monoclinic Ni2Mg3La3 in C2/m; DFT-r2SCAN; ε_2^inter(0.5 eV) 66; ε_2^inter(0.75 eV) 47; ε_2^inter(1 eV) 41; ε_2^inter(1.25 eV) 26; ε_2^inter(1.5 eV) 21; ε_2^inter(2 eV) 18
tetragonal AgCu7 in I4/mmm; DFT-r2SCAN; ε_2^inter(3 eV) 6.3; ε_2^inter(5 eV) 6.3
tetragonal ZrMgSb in P4/nmm; DFT-r2SCAN; ε_2^inter(3 eV) 18; ε_2^inter(5 eV) 12
ScNi5Sb in P4/mmm; DFT-r2SCAN; ε_2^inter(0.5 eV) 18; ε_2^inter(0.75 eV) 57; ε_2^inter(1 eV) 49; ε_2^inter(1.25 eV) 57; ε_2^inter(1.5 eV) 50; ε_2^inter(2 eV) 27